HfTa(PO4)3 [R3c, no. 161], 300 K by r2SCAN → constant-volume volumetric heat capacity ρc_v 1.82 MJ/(m³ K)
CoRuS4 [P21/c] by HSE06 → computed band gap Eg 0.00 eV